Calculated properties

According to r²SCAN, Pu3PN3 in R-3 has a calculated minimum direct energy gap of 0.15 eV.
At the HSE level, the francium copper zirconium fluoride Fr2Cu3ZrF12 in R-3m shows a calculated minimum direct energy gap of 4.70 eV and a bandgap calculated with spin–orbit coupling (SOC) of 4.69 eV.
According to HSE, the barium cobalt fluoride Ba2CoF6 in C2/m has a calculated minimum direct energy gap of 5.01 eV.
At the r2SCAN+rVV10 level, C24H28Cl4N4O4Pt in P-1 shows a calculated minimum direct energy gap of 2.50 eV and a bandgap calculated with spin–orbit coupling (SOC) of 2.48 eV.